Calculated properties

| compound | space group | method | remark | result |
|---|---|---|---|---|
| MgCd2S3 | Immm | r2SCAN+rVV10 | - | volume of the conventional unit cell 231.1 Å³; number of formula units Z 2 |
| Ti2N2Se | P-3m1 | r²SCAN | - | cell volume (Z = 1) 64.20 Å³; volume per atom 12.84 Å³ |
| InGa₂Al₃P₆ | P31m | LDA | - | cell volume (12 atoms) 247.6 Å³; volume per atom 20.63 Å³ |
| YMnIr₂Al | I4̄m2 | r2SCAN+rVV10 | not the ground state | unit cell volume (10 atoms) 177.9 Å³; volume per atom 17.79 Å³ |
| Cs₂Pt | P6₃/mmc | r²SCAN | - | volume of the unit cell (6 atoms) 228.0 Å³; volume per atom 38.00 Å³ |
| Li₂BeB₂O₅ | C222₁ | r²SCAN | - | unit cell volume 280.8 Å³; number of atoms in the cell 40 |
| Sr₂MgWO₆ | C2/m | r²SCAN | - | volume of the conventional unit cell 247.4 Å³; number of atoms in the cell 20 |
| Si₅C₄Ge | P3m1 | rev-vdW-DF2 | - | conventional cell volume 125.8 Å³; number of formula units Z 1; volume per atom 12.58 Å³ |
| Pd₅AuSb | P4/mmm | GGA-PBEsol | - | unit cell volume (Z = 1) 116.4 Å³ |
| Ta₂NbC₃ | Amm2 | HSE06 | - | volume of the conventional unit cell (12 atoms) 137.0 Å³ |
| B₄PAsSb₂ | Pmm2 | HSE06 | - | volume of the unit cell 120.7 Å³; number of formula units Z 1 |
| antiperovskite Sc₃InC | Pm3̄m | SCAN | - | unit cell volume 93.24 Å³; number of formula units Z 1; volume per atom 18.65 Å³ |
| Sn₂CSe₆ | C222 | GGA-PBE | - | unit-cell volume (18 atoms) 632.0 Å³ |
| TiV₂O₇ | Pa3̄ | r2SCAN+U+rVV10 | - | unit cell volume (40 atoms) 621.6 Å³; volume per atom 15.54 Å³ |
| GeSc2Te4 | I-4m2 | GGA-PBE | - | unit cell volume (Z = 2) 408.8 Å³ |
| Nb₄MnC₄ | I4/m | r²SCAN | - | unit cell volume (18 atoms) 219.2 Å³ |